Computed values

Pt, +1.5% uniaxial strain parallel to [110] / DFT (r2SCAN) / ρ(300 K): 10.6 μΩ·cm; vs experiment: unstrained Pt (face-centered cubic, Fm-3m): resistivity = 10.6 μΩ cm
rock salt HfC [Fm-3m], (110)-plane biaxial strain: -0.5% / DFT (PBEsol) / ρ(300 K): 13.2 μΩ·cm; vs experiment: unstrained HfC (cubic, Fm-3m): resistivity = 40 μΩ cm (293 K)
delta′-NbN, P = 12 GPa / DFT (r2SCAN) / ρ(300 K): 15.3 μΩ·cm; vs experiment: NbN (phase not stated) at ambient pressure: resistivity = 58 μΩ cm
B19 WIr, +1.5% (001) biaxial strain, out-of-plane dimension fixed / DFT (PBEsol) / ρ(300 K): 12.2 μΩ·cm